compound; symmetry; method; result
Nb6I13F; C2221; r2SCAN+rVV10; unit-cell volume (Z = 4) 2763 Å³
monoclinic intermetallic Pt2Ni2Ga3Al3; #6; PET-OMat-S (machine-learned potential); "unit-cell volume 153.1 Å³; number of atoms in the cell 10; volume per atom 15.31 Å³"
Co; Fm-3m; RPBE; "unit-cell volume (4 atoms) 44.69 Å³; volume per atom 11.17 Å³"
orthorhombic cesium vanadium chloride (Cs5V2Cl9); #22; r2SCAN+rVV10; unit-cell volume (Z = 4) 2050 Å³
tetragonal MgAg2SiTe4; #121; DFT-r2SCAN; "unit-cell volume 501.0 Å³; number of formula units Z 2"
ZrPdCuIn; F-43m; DFT-r2SCAN; unit-cell volume (Z = 4) 273.8 Å³
Mo4S4SeTe3; Pm; r2SCAN+D3(BJ); "unit-cell volume 257.4 Å³; number of formula units Z 1; volume per atom 21.45 Å³"
tetragonal gadolinium cobalt silver boride (GdCoAgB2); #119; DFT-PBEsol; "unit-cell volume 125.2 Å³; number of atoms in the cell 10"
rhombohedral sodium protactinium oxide (Na8PaO6); #148; r2SCAN+rVV10; "unit-cell volume (hexagonal axes) 826.7 Å³; number of atoms in the cell 45"
rhombohedral AgNaIBr; #160; DFT-PBEsol; "unit-cell volume (hexagonal axes) 326.0 Å³; number of formula units Z 3; volume per atom 27.17 Å³"
cubic francium copper americium chloride (Fr2CuAmCl6); #225; r2SCAN+rVV10; "unit-cell volume 1152 Å³; number of atoms in the cell 40"
monoclinic CdP2O6N2H6; #4; r2SCAN+D4; unit-cell volume (Z = 2) 325.7 Å³
triclinic intermetallic Ba3Ca5Cd2; #1; HISS; unit-cell volume (10 atoms) 447.9 Å³
orthorhombic Sn3Os2FeNb3Li3; #44; DFT-r2SCAN; unit-cell volume (24 atoms) 368.8 Å³
trigonal ZrSn2Te3S2Se; #156; DFT (LDA); "unit-cell volume 234.8 Å³; number of formula units Z 1"
trigonal intermetallic LaThTc3Os; #164; DFT-PBE; "unit-cell volume 233.9 Å³; number of atoms in the cell 12"
orthorhombic intermetallic Fe14CoNi; #65; DFT-r2SCAN; "unit-cell volume 371.2 Å³; number of formula units Z 2"
orthorhombic silver telluride (Ag2Te); #19; DFT-r2SCAN; "unit-cell volume 277.4 Å³; number of formula units Z 4"
cubic lead oxide (PbO); #225; DFT-HSE06; unit-cell volume (8 atoms) 141.3 Å³
monoclinic AlGaB2P4; #6; PET-OMat-S (machine-learned potential); "unit-cell volume 128.9 Å³; number of atoms in the cell 8; volume per atom 16.11 Å³"
rhombohedral Pb2STe; #166; PET-OMAD-S (machine-learned potential); "unit-cell volume (hexagonal axes, 24 atoms) 705.4 Å³; volume per atom 29.39 Å³"
tetragonal intermetallic PtCu2Al; #123; DFT-PBEsol; "unit-cell volume (Z = 1) 51.38 Å³; volume per atom 12.85 Å³"
monoclinic nickel copper telluride (NiCuTe4); #10; MACE-MPA-0 (machine-learned potential); unit-cell volume (6 atoms) 145.4 Å³
MnP-type PdGe; Pnma; DFT-PBEsol; "unit-cell volume 126.6 Å³; number of formula units Z 4; volume per atom 15.83 Å³"